Computed values

Compound  Space group  Case  Functional  Remark  γ [mJ/(mol K²)]
BaRh2Sn  R-3m  -  PBEsol+DMFT  -  8.164
(001)-oriented CoPt surface  P4/nmm  21.7 Å thick film  PBEsol+DMFT  -  42.56
NbIr2  C2/m  -  PBEsol+DMFT  -  6.804
Ta7Co  Im-3m  -  PBEsol+DMFT  -  23.144
CoIn2  Fddd  -  PBEsol+DMFT  -  8.787
Co2Ag2Ru  I4mm  -  PBEsol+DMFT  -  56.95
Hf2TiCoV4Ge4  Amm2  at 15 GPa  PBEsol+DMFT  -  17.60
Hf6ZrTiP2  P4/mmm  -  PBEsol+DMFT  -  37.26
Ru3Co2Ag5  R-3m  -  PBEsol+DMFT  -  84.92
Fe4Al3  I4/mmm  -  PBEsol+DMFT  -  149.03
CuNiIn3  P3m1  on the lattice of PdNiIn3  PBEsol+DMFT  -  3.615
La2Ir3NiAs2P2  P-4m2  1/1 SL  PBEsol+DMFT  -  19.96
RuCu  -  (11-20) film, about 8 Å thick, with Ir for the outermost Ru  PBEsol+DMFT  doubtful: differences from other cells or methods may come from unequal k-meshes, smearings or other settings  7.642
Hf2RhHg3  P4mm  -  PBEsol+DMFT  -  8.460
MgYRh2Sn2  P-3m1  -  PBEsol+DMFT  -  7.440
LaCoPtSi2  P4/nmm  -  PBEsol+DMFT  -  13.015